Mn2RuC6P6 (space group P-31m) by WC (remark: not the ground state) => magnetic moment 10.00 μB/formula unit
lithium cobalt iodide Li6Co3I14 (space group P-1) by r2SCAN+rVV10 => magnetic moment per formula unit 3.00 μB
orthorhombic plumbous oxide by r2SCAN+rVV10 => total spin moment 0.00 μB/formula unit
Bi4Ti3O12 (space group R-3) by r2SCAN => magnetic moment per formula unit 0.00 μB
intermetallic HfGa4 (space group P4/nmm) by PBE => total spin moment 0.00 μB/formula unit
strontium ruthenium rhodium boride SrRu2Rh2B4 (space group P-4) by r2SCAN => total magnetic moment per formula unit 0.00 μ_B
cobalt aluminum germanide CoAlGe (space group P4/nmm) by HSE06 (remark: other calculations of this phase find no net moment) => total spin moment 0.75 μB/formula unit
intermetallic MoCrRh5Pt (space group Amm2) by r2SCAN => total magnetic moment 0.00 μB per formula unit
intermetallic Nd2Ni2Al (space group Immm) by PBEsol (remark: other calculations of this phase find no net moment) => total spin moment 6.92 μB per formula unit
intermetallic Fe4CoGa5 (space group P4/mmm) by LDA (VWN) (remark: another spin order may be lower) => magnetic moment 2.30 μB/formula unit
intermetallic TiMo (space group Pm-3m) by r2SCAN+rVV10 => magnetic moment per formula unit 0.00 μB
Th2S3-type Ti2O3 (space group Pnma) by HSE06 => net magnetic moment 0.00 μB per formula unit
intermetallic MnNi5Ga6 (space group Immm) by r2SCAN (remark: not the ground state; doubtful: it relaxed to a cell whose proportions differ from the given one's by over 8%) => magnetic moment per formula unit 3.59 μB
Li2Zn5RuMo16O56 (space group P1) by r2SCAN (remark: the magnetic order is undecided) => net moment per formula unit 4.0 μB
VSe5 (space group Cmcm) by HSE12s (remark: other calculations of this phase find no net moment) => magnetic moment 1.01 μB per formula unit
ZrMoAl (space group Cmcm) by r2SCAN => total magnetic moment 0.00 μB per formula unit
intermetallic La2RuCu (space group Fm-3m) by PBEsol => total spin moment per formula unit 0.00 μB
Cd8Te7S (space group F-43m) by r2SCAN => total magnetic moment per formula unit 0.00 μ_B
rubidium copper chromium telluride Rb2Cu2CrTe4 (space group C2/m) by r2SCAN+rVV10 => total magnetic moment 0.00 μB/formula unit
RbCaHfF7 (space group Cmcm) by r2SCAN => net moment 0.00 μB/formula unit
ilmenite-type zinc tin trioxide (space group R-3) by r2SCAN => total spin moment 0.00 μB/formula unit
triiron silicide (space group Fm-3m) by rVV10 => total spin moment per formula unit 4.89 μB
cesium bismuth chloride Cs2BiCl5 (space group C2/m) by r2SCAN+rVV10 => total spin moment 0.00 μB/formula unit
Ba2SrMoO6 (space group Fm-3m) by PBE => total magnetic moment 0.00 μB per formula unit
intermetallic MgMnRu4Ga2 (space group Immm) by OFR2 (remark: another spin order may be lower) => total magnetic moment per formula unit 1.95 μ_B
lanthanum cobalt iron oxide LaCoFeO6 (space group P312) by r2SCAN => net moment per formula unit 0.00 μB
strontium lanthanum copper oxide Sr2LaCu3O6 (space group Pmma) by HSE06 => total spin moment 0.00 μB per formula unit
ferric antimonate (space group Cmmm) by rSCAN => total magnetic moment 0.00 μB per formula unit
intermetallic CaLa2Pt2 (space group P4/mbm) by PBE => magnetic moment 0.00 μB per formula unit
copper titanium sulfide Cu2TiS4 (space group P-3m1) by r2SCAN (remark: the magnetic order is undecided) => net magnetic moment 0.59 μB/formula unit
iron zinc carbide Fe3ZnC (space group R-3m) by r2SCAN => magnetic moment per formula unit 0.00 μB
intermetallic CoNiCu2 (space group Pmm2) by r2SCAN (remark: another spin order may be lower) => magnetic moment 2.34 μB per formula unit